First-principles data

- HfZr4N6 in #63: r2SCAN mean interband ε2 from 800 to 2500 nm 15
- CaNi4P3 in P4/mmm: r2SCAN mean interband ε2 from 800 to 2500 nm 24